First-principles data

compound & space group & theory & vibrational zero-point energy (ZPE) with the HSE06 hybrid functional [meV per atom] & lowest phonon frequency at cell-doubling wavevectors (HSE06, negative if imaginary) [1/cm] & HSE06 maximum phonon frequency ω$_{max}$ [1/cm] & per-axis RMS thermal displacement of Sn atoms at 0 K from HSE06 [Å] & Sn mean force constant ⟨F⟩ from HSE06 [N/m] & per-axis RMS thermal displacement of Sn atoms at 298 K from HSE06 [Å] \\
\hline
Ta$_2$Ru$_4$ZnSn & R$\bar{3}$m & HSE06, harmonic & 33.9 & 68 & 259 & 0.0296 & 249 & 0.053 \\